First-principles data

Compound & Symmetry & Theory & Result \\
\hline
La$_5$Sn$_2$Ge$_2$ & Cmce, #64 & DFT-r2SCAN & E$_{hull}$ 40 meV per atom; cohesive energy per atom 4.68 eV per atom; electronic density of states at the Fermi level N(E$_F$) 0.34 per eV per atom; γ$_{bare}$ 7.20 mJ/(mol K²); density 6.32 g/cm^3; formation enthalpy with spin-orbit coupling -0.914 eV per atom \\
LaMgRh$_2$ & P4/mmm, #123 & DFT-r2SCAN & E$_{hull}$ 58 meV per atom; cohesive energy per atom 4.71 eV per atom; electronic density of states at the Fermi level N(E$_F$) 0.31 per eV per atom; γ$_{bare}$ 2.92 mJ/(mol K²); density 8.20 g/cm^3 \\